Simulation summary

CsLaIn2Br6 (space group R3)
functional: GW (G0W0@r2SCAN)
computed band-gap energy: 5.33 eV